When Sr5Ca3MnFe7O24 (Cm) is calculated with r2SCAN+U, the strontium 4d density of states at the Fermi energy per eV per strontium atom is 0.003, the calcium 3d density of states at the Fermi energy per eV per calcium atom is 0.003, the manganese 3d density of states at the Fermi energy per eV per manganese atom is 0.051, the iron 3d density of states at the Fermi energy per eV per iron atom is 0.10 and the oxygen 2p density of states at the Fermi energy per eV per oxygen atom is 0.12.

We ran r²SCAN on RbNpN2 (C2/m) and found that its Js is 0.31 T.

We ran r²SCAN on Mg5ZnO6 (C2/m) (at 300 K) and found that its frequency at which the normalised accumulated lattice thermal conductivity reaches 50% is 92 cm^-1 and its frequency at which the normalised accumulated lattice thermal conductivity reaches 90% is 379 cm^-1.

We ran r2SCAN shifted to the HSE06 gap on BaPbCr2O8 (C2/m) and found that its RI (long-wavelength limit) is 2.07, its ε∞ is 4.30, its optical constant n at 589 nm is 2.18, its optical anisotropy Δn in the long-wavelength limit is 0.099, its Δn at 589 nm is 0.125 and its Vd is 13.

We ran rVV10 on C7H10O5 (P1) (at a pressure of 2 GPa) and found that its calculated electronic band gap is 4.41 eV.

When Pb2Sn2SeS2Te (Cm) is calculated with MACE-MPA-0 (machine-learned potential), the atomic volume is 29.1 Å³ per atom.

We ran LDA on LuIrAl (P-62m) and found that its density of states N(E) averaged over approximately EF ± 0.2 eV is 0.618 states/eV per atom.

We ran r²SCAN on delafossite CuInO2 (R-3m) and found that its centre wavenumber of the strongest Raman band is 671 cm^-1, its percent of the area under the Raman spectrum due to the strongest band is 84, its Raman efficiency dS/dΩ of the most intense line is 88 ×10⁻⁹ per cm per sr, its summed Raman efficiency ΣS_i (all peaks) is 100 ×10⁻⁹ per cm per sr and its Tr(ε∞)/3 is 4.99.

When amorphous Si82Mg18 oxynitride with 15% N is calculated with r2SCAN+rVV10 (remark: a learned potential made the glass; the cells have voids), the ε∞ is 2.50 and the total static dielectric constant is 5.79.

When Sc6Rh7Al16 (Fm-3m) is calculated with r²SCAN, the G-modulus is 75.8 GPa, the Young modulus is 192 GPa, the negative ratio of transverse to axial strain is 0.27, the volumetric mass density is 5.08 g/cc, the bulk modulus of elasticity is 139 GPa and the Ranganathan–Ostoja-Starzewski anisotropy index is 0.37.

When LaCo2BC (Cmcm) is calculated with r²SCAN, the n(B 2p) per atom summed over filled states is 2.5, the occupied B 2p band centre relative to EF is -2.82 eV, the n(C 2p) per atom summed over filled states is 3.1 and the occupied C 2p band centre relative to EF is -3.74 eV.

When Te on Al's site in BaAl2Te4 (P4/nbm) (site 2d at 0.75 0.25 0.5) is calculated with r2SCAN+rVV10 with HSE06 band edges, the FWHM at 300 K of the luminescence from hole capture by a centre of charge 0 is 0.38 eV.